Simulation summary

At the DFT (r2SCAN) level, Bi$_4$FeS$_7$ (space group C2/m, no. 12) shows a Pugh's ductility index (B/G) of 1.71, a v$_l$ of 3.28 km s⁻¹, a transverse elastic wave velocity v$_t$ of 1.88 km s⁻¹, a mean sound speed of 2.09 km s⁻¹, a Debye characteristic temperature of 214 K and a theoretical minimum κ$_L$ of 0.46 W m⁻¹ K⁻¹.
At the r2SCAN+U level, angelellite (Fe$_4$O$_3$(AsO$_4$)$_2$) (space group P-1, no. 2) shows an occupation n_2p per O atom of 5.1 and an occupied O 2p band centre relative to the VBM of -3.02 eV.
At the DFT (r2SCAN) level, the Nd(HCO$_2$)$_3$ (11-20) surface (space group R3m, no. 160) (outermost layer O, subsurface H, C and O) shows an E$_{surf}$ of 0.26 J/m².
At the vdW-DF-C09 level, Ga4TeSe3 (space group Cm) (+2.4% uniaxial strain along [010]) (remark: doubtful: the differences between the cells may be largely numerical noise or rounding) shows a harmonic mean of the directional hole effective masses of 0.222 m_0.
According to r2SCAN+U, MgFeRhO4 (space group P4122) (at 300 K) has a median free path of the heat carriers of 190 nm, a thermal-conductivity-weighted median phonon group velocity of 3.7 km s⁻¹ and a median lifetime of heat-carrying phonons of 45 ps.
At the DFT (r2SCAN) level, V$_2$Ru$_3$Ir$_3$ (space group P-6m2, no. 187) shows an electronic density of states N(E$_F$) with SO coupling of 1.07 per eV per atom and an E$_{coh}$ (SOC) of 6.20 eV per atom.
At the r2SCAN+U level, BiWO$_2$ (space group R-3m, no. 166) shows a principal EFG component V$_{zz}$ at the Bi site of 106 ×10²¹ V/m², an EFG asymmetry parameter η at the Bi site of 0.01, a magnitude of C$_Q$(Bi) of 1085 MHz, a frequency of the uppermost Bi NQR line of 181 MHz, a principal EFG component V$_{zz}$ at the W site of 21.8 ×10²¹ V/m² and an EFG asymmetry parameter η at the W site of 0.09.
According to DFT (r2SCAN), LaRhPt$_2$ (space group R-3m, no. 166) has an occupation n_5d per La atom of 2.1, a normalized first moment of the occupied La 5d projected density of states about E$_F$ of -3.15 eV, an occupation n_4f per La atom of 0.2, a normalized first moment of the occupied La 4f projected density of states about E$_F$ of -2.20 eV, an occupation n_4d per Rh atom of 8.3 and a normalized first moment of the occupied Rh 4d projected density of states about E$_F$ of -2.17 eV.
At the hybrid DFT (HSE06) level, TiSiO$_4$ (space group P6$_3$mc, no. 186) shows a calculated VBM–CBM gap of 5.94 eV.
At the r2SCAN+U level, MnZr$_4$(PO$_4$)$_6$ (space group R-3, no. 148) shows a slope of ln(magnetic moment) vs. ln(volume) of 0.00 and a bulk modulus B of 96.3 GPa.
According to DFT (r2SCAN), the Sr$_3$AlN$_3$ (10-1) surface (space group P2$_1$/c, no. 14) (outermost layer 2 Sr, subsurface SrAl) has an E$_{surf}$ of 0.96 J/m².
At the r2SCAN with spin–orbit coupling level, Ca2HgF6 (space group Immm) shows a valence-band spin-splitting energy of 0.00 meV, an α (VB spin splitting) of 0.00 eV Å, a CB spin splitting of 0.00 meV and a k-linear conduction-band spin-splitting coefficient of 0.00 eV Å.
According to r2SCAN+rVV10, Rb$_2$NaZnCl$_5$ (space group Cmc2$_1$, no. 36) has an energy above the convex hull of 59 meV atom⁻¹, a cohesive energy of 3.19 eV per atom and a calculated density of 2.92 g cm⁻³.
According to r2SCAN+rVV10, SnHgAg2Te2Se2 (space group C2) has a ΔH$_f$ of -0.20 eV per atom.
At the hybrid DFT (HSE06) level, C$_9$H$_{12}$O$_4$ (space group P-1, no. 2) shows a calculated direct band gap of 4.74 eV and a calculated band gap with SOC of 4.67 eV.
At the DFT (r2SCAN) level, Rb$_4$LiF$_6$ (space group Cc, no. 9) shows a depth of the other spin channel's band edge below the valence band maximum of 0.00 eV and a CBM offset between the two spin channels of 4.88 eV.
At the DFT (r2SCAN) level, K2CrWN4 (space group P1) shows an energy above the convex hull of 36 meV atom⁻¹, a cohesive energy of 4.67 eV per atom, a calculated density of 4.58 g cm⁻³ and a DFT+SOC formation energy of -0.625 eV per atom.
At the DFT (r2SCAN) level, ordered Hf$_{1.5}$Ti$_{0.5}$CS (space group P-3m1, no. 164) (P-3m1 ordering, 5% unlike pairs) shows a calculated density of 9.789 g cm⁻³, a mean nearest-neighbor separation of 2.345 Å, a unit-cell parameter a of 3.339 Å and a c lattice constant of 23.60 Å.
At the r2SCAN+rVV10 with HSE06 band edges level, V on Cd's site in Cd3Te2Se (space group Cc) (site 4a at 0 0.08 0) shows a photoluminescence linewidth at 300 K for recombination of a valence-band hole with the defect in charge state 0 of 0.28 eV.
At the r2SCAN and HSE06 level, MgRuF6 (space group R-3) shows a static dielectric constant ε$_0$ of 5.0.
According to DFT (r2SCAN), LaSbF8 (space group P21/m) has an isochoric specific heat capacity (298 K) of 0.503 J/g·K.
At the DFT (PBEsol) level, the Ca$_2$AsH (100) surface (space group P4/nmm, no. 129) (10.9 Å thick film) shows an E$_{vac}$ − E$_{CBM}$ of 1.93 eV.
At the r2SCAN+rVV10 level, ordered La$_2$BiTe$_{0.5}$Se$_{0.5}$ (space group P2/m, no. 10) shows an average net Bader charge per La atom of 1.54 e, an average net Bader charge per Bi atom of -1.61 e, an average net Bader charge per Te atom of -1.44 e and an average net Bader charge per Se atom of -1.49 e.
According to r2SCAN+rVV10, Cs$_2$SnO$_{12}$H$_6$ (space group P-3, no. 147) has an average net Bader charge per Cs atom of 0.92 e, an average net Bader charge per Sn atom of 2.51 e, an average net Bader charge per O atom of -0.68 e and an average net Bader charge per H atom of 0.63 e.
According to r2SCAN+U, LiNd$_2$FeO$_6$ (space group R-3, no. 148) has a m$_e$* (DOS) of 3.3 m_0, an electron effective density of states (Nc) at 300 K of 1.5e+20 cm^-3, a ΔE to next CB (same spin) of 0.16 eV, a hole mass of 1.8 m_0, a m$_h$* (DOS) of 2.4 m_0 and a N$_v$ at 300 K of 9.5e+19 cm^-3.
At the DFT (r2SCAN) level, amorphous Co$_{61}$Cr$_{26}$Zr$_{13}$ (remark: a learned potential made the glass) shows a mass density (ρ) of 7.852 g cm⁻³ and an energy of formation of 0.164 eV per atom.
According to DFT (r2SCAN), PdCoIn$_4$ (space group P4/mmm, no. 123) has a calculated density of 8.416 g cm⁻³, a mean nearest-neighbor separation of 2.687 Å, a unit-cell parameter a of 4.414 Å, a c lattice constant of 6.325 Å and an avg. NN distance at the Co site (8 neighbors) of 2.672 Å.
At the r2SCAN+U shifted to the HSE06 gap level, Li4CoSiO6 (space group C2) shows a lowest photon energy with direct absorption coefficient α$_{dir}$ ≥ 1 μm⁻¹ of 2.87 eV, a calculated onset energy in excess of the band gap E$_g$ of 0.09 eV, a lowest photon energy with direct absorption coefficient α$_{dir}$ ≥ 10 μm⁻¹ of 3.56 eV, an absorption coefficient at 589 nm from direct transitions of 0.00 per μm and an ideal solar cell efficiency η (thickness L = 0.5 μm, direct absorption) of 5.9 %.
At the DFT (PBEsol) level, Pt$_2$Ni$_3$Ge$_4$ (space group P3m1, no. 156) (remark: without LO-TO splitting) shows a highest optical phonon frequency at Γ of 356 cm-1.
According to rev-vdW-DF2, CaSe (space group R-3m) has a harmonic mean of the directional hole effective masses of 1.002 m_0.
At the DFT (r2SCAN) level, Ca$_4$MgSi$_2$N$_6$ (space group Fddd, no. 70) (absolute temperature 600 K) shows a frequency at which the normalised accumulated lattice thermal conductivity for 100 nm crystallites reaches 50% of 191 cm-1 and a frequency at which the normalised accumulated lattice thermal conductivity for 100 nm crystallites reaches 90% of 465 cm-1.
At the r2SCAN with HSE06 band edges level, In vacancy in chalcopyrite AgInS2 (space group I-42d) (remark: further charges may be stable) shows a double acceptor level (-1/-2) above E$_v$ of 1.24 eV, a double acceptor level (-1/-2) below E$_c$ of 0.23 eV, a triple acceptor level (-2/-3) above E$_v$ of 1.38 eV and a triple acceptor level (-2/-3) below E$_c$ of 0.09 eV.